Calculated properties

Within r²SCAN+U, thulium cobaltite (space group Pnma) (T = 300 K) is found to have an intragrain lattice thermal conductivity along a for a grain size of 100 nm of 6.7 W/(m·K), a lattice thermal conductivity along the b axis within a single 100 nm grain of 6.3 W/(m·K) and a c-axis lattice thermal conductivity of a single 100 nm grain of 5.7 W/(m·K).
RuNaCs$_2$Cl$_6$ (space group P-3m1) was studied in r²SCAN+rVV10 shifted to the HSE06 gap, where its refractive index at 589 nm (E ⊥ c) equals 1.96 and its n$_c$(589 nm) equals 1.82.